1. a-Zn0.41In0.38Sn0.21O1.4: r²SCAN+rVV10 (remark: a learned potential made the glass) phonon contribution to the entropy at room temperature 2.68 k_B per atom, ZPVE 60.9 meV per atom